First-principles data

With r²SCAN+rVV10, we obtain for ScTeI (P3m1) a cell volume (3 atoms) of 99.81 Å³.

With HSE06, we obtain for SrAlO3 (Pm-3m) a cell volume of 54.56 Å³, a number of atoms in the cell of 5 and a volume per atom of 10.91 Å³.

With PET-OMat-S (machine-learned potential), we obtain for Mg2SeTe (I-42d) a cell volume of 488.2 Å³ and a number of formula units Z of 4.

Calculations on CrAl2 (P6/mmm) with PBEsol yield a cell volume of 40.44 Å³, a number of atoms in the cell of 3 and a volume per atom of 13.48 Å³.

Calculations on CuBiBaS3 (Cmcm) with r2SCAN yield a cell volume (24 atoms) of 578.6 Å³.

Calculations on Cd2Pt2La (I4/mmm) with r2SCAN yield a cell volume (Z = 2) of 219.6 Å³.

With r²SCAN+SOC, we obtain for Mo3Nb2Hf (Cmmm) a cell volume (Z = 2) of 205.4 Å³ and a volume per atom of 17.12 Å³.

Calculations on Pt2NiCu (P-1) with HSE06 (remark: doubtful) yield a cell volume (Z = 2) of 110.1 Å³.

With MACE-MPA-0 (machine-learned potential), we obtain for ZrPr2O2 (I4/mmm) a cell volume of 230.9 Å³ and a number of formula units Z of 2.

Calculations on nickel orthotellurate (R3) with rev-vdW-DF2 yield a cell volume (hexagonal axes, 30 atoms) of 313.8 Å³.

With r2SCAN, we obtain for Pt2Li3Si (I41/amd) a cell volume of 312.0 Å³ and a number of formula units Z of 4.

With BEEF-vdW, we obtain for Gd3O4I (I-4m2) a cell volume of 334.9 Å³ and a number of atoms in the cell of 16.

With HSE06, we obtain for CdLu8Sr3O16 (Pm) a cell volume (Z = 1) of 386.7 Å³.

Calculations on Sc3In5BAl3N12 (P31m) with r2SCAN yield a cell volume (24 atoms) of 310.7 Å³ and a volume per atom of 12.95 Å³.

Calculations on Ca3SO5 (Imm2) with HSE06 yield a cell volume (18 atoms) of 260.6 Å³.

With HSE06, we obtain for RuCa2O5 (P21/c) a cell volume (Z = 4) of 400.0 Å³.